Q: What does r2SCAN give for SnLaK (Pnma)?
A: The magnetic moment is 0.00 μB per formula unit.

Task: estimate the r2SCAN+U+rVV10 result for AgSbO2F2 (C2/c).
Answer: net magnetic moment 0.00 μB/formula unit

Q: What does r2SCAN give for RuHfP (Pnma)?
A: The total magnetic moment is 0.00 μB per formula unit.

Task: estimate the r2SCAN result for L10 PdNi.
Answer: net moment 1.21 μB per formula unit

Task: estimate the PBEsol result for gadolinium orthogallate (Pm-3m) (remark: another spin order may be lower).
Answer: net moment per formula unit 7.0 μB

Q: What does r2SCAN+rVV10 give for MoNb5Ag4O15F5 (P1)?
A: The net magnetic moment is 0.00 μB per formula unit.

Task: estimate the r2SCAN result for VCoIrGa (F-43m).
Answer: total magnetic moment 2.0 μB/formula unit

Q: What does rVV10 give for MnSeF (P3m1)?
A: The magnetic moment per formula unit is 4.00 μB.

Q: What does TASK give for Pd5Co (R32) (remark: doubtful: the run may have ended in a false, metastable or unconverged electronic or spin state)?
A: The net magnetic moment is 3.89 μB/formula unit.

Task: estimate the r2SCAN+D4 result for C4S4F6 (P-1).
Answer: net moment 0.00 μB/formula unit

Task: estimate the LDA (VWN) result for Sn2Al6Mn (P-62m).
Answer: net moment 0.40 μB per formula unit

Q: What does PBEsol give for NiCo2Fe5 (I4/mmm)?
A: The net moment per formula unit is 17.32 μB.